Within r2SCAN+rVV10, harmonic, TlScSe₂ [No. 194] (element: Tl) is found to have a ratio of the frequencies just above and just below the lowest phonon gap in r2SCAN (1 for a gapless spectrum) of 1, a r2SCAN zero-point vibrational energy of 23.0 meV atom⁻¹, a harmonic vibrational entropy at 298 K from r2SCAN of 173.6 J/(mol K), a molar heat capacity at constant volume at 298 K (harmonic, r²SCAN) of 96.0 J/(mol K), an average vibrational frequency of Tl (r2SCAN) of 41 cm^-1 and a single-axis r.m.s. atomic displacement √⟨u²⟩ of Tl at T = 298 K (r2SCAN with van der Waals correction) of 0.166 Å.